Computed values

[PET-OMAD, anharmonic (SCPH), static frequency at 300 K, on a structure that the potential relaxed and DFT didn't] HgAg2GeSe3S (Cm, monoclinic), temperature: 300: static frequency of the lowest Γ-point optical phonon at 300 K from SCPH with a machine-learned potential = 21 cm^-1